First-principles data

* Ca4PI5 [I4/mmm]: PET-OMAD-S+D3(BJ) (machine-learned potential) volume of the unit cell (Z = 2) 723.3 Å³
* NbAl4 [Cm]: GGA-PBEsol cell volume (Z = 6) 503.9 Å³
* Tl5BrF4 [P4]: r2SCAN+rVV10 unit cell volume 227.3 Å³, number of atoms in the cell 10, volume per atom 22.73 Å³
* NaBi5Nb4O18 [Cm]: r²SCAN volume of the unit cell (56 atoms) 761.0 Å³
* BaPtO2 [Pnma]: r²SCAN unit-cell volume (16 atoms) 309.8 Å³
* PbGe7 [P3m1]: SevenNet-0 (machine-learned potential) cell volume (Z = 1) 210.6 Å³
* Nb2SnS3Se3 [P3m1]: r2SCAN+D3(BJ) volume of the conventional unit cell (9 atoms) 196.6 Å³
* ScIn3N4 [P3m1]: GGA-PBE cell volume 125.5 Å³, number of atoms in the cell 8